Simulation summary

cubic LiCl(100)/InSe(0001) (P63/mmc), lattice match 2; r²SCAN+rVV10; W_sep: 0.230 J m⁻²; d_min (film–substrate): 3.21 angstrom; interfacial dipole shift: -0.0684 eV
tetragonal BFe6Ta2 (I4/mmm, no. 139); r²SCAN with spin–orbit coupling; orbital contribution to the B magnetic moment with spins oriented along the c axis: 0.002 Bohr magnetons; orbital moment per B atom (M ∥ a): 0.003 Bohr magnetons
cubic Cu4InZr (F-43m, no. 216); DFT-r2SCAN; shear elastic modulus: 43.0 GPa; Young's modulus of elasticity: 117 GPa; ν: 0.36; calculated density: 8.76 g/cm3; inverse volume compressibility: 140 GPa; universal anisotropy index A^U: 2.0
BaSr3Mn4O12 (P-6m2); r²SCAN+U and HSE06; highest infrared-active longitudinal optical mode frequency: 798 cm⁻¹
tetragonal BaGe2IrRu (I-4m2, no. 119); DFT-r2SCAN; main component Vzz of the EFG tensor at Ge: 7.35 ×10²¹ V/m²; (Vxx − Vyy)/Vzz at the Ge site: 0.30; magnitude of the Ge quadrupole coupling constant: 34.8 MHz; frequency of the uppermost Ge NQR line: 5.76 MHz
trigonal AuCu4Pd7 (P-3m1, no. 164); DFT-r2SCAN; DOS(EF) (with SOC): 0.72 per eV per atom
trigonal Ga3W2Zn9 (P-3m1, no. 164); DFT-r2SCAN; DOS(EF) (with SOC): 0.23 per eV per atom
monoclinic AlNd2O6V (P21/c, no. 14); DFT-HSE06 (remark: 4f moments left out); max abs(m) in V atomic spheres: 1.50 Bohr magnetons
In2S2Te (Immm); DFT (LDA); computed VBM–CBM gap: 0.0 eV
Sr3Cu3Zn (Cmcm); DFT-r2SCAN; reflectance at 450 nm: 59 %; reflectance at 550 nm: 68 %; reflectance at 633 nm: 68 %; reflectance at 650 nm: 69 %
Tl3Bi2CrTe6 (C2/m); r²SCAN+rVV10; mean net atomic charge of Tl from Bader analysis: 0.45 e; mean net atomic charge of Bi from Bader analysis: 0.80 e; mean net atomic charge of Cr from Bader analysis: 1.05 e; mean net atomic charge of Te from Bader analysis: -0.67 e
MoVC (Cmmm); PET-MAD-S 1.6 (machine-learned potential); lowest optical phonon frequency at Γ (imaginary shown as negative): -114.3 cm⁻¹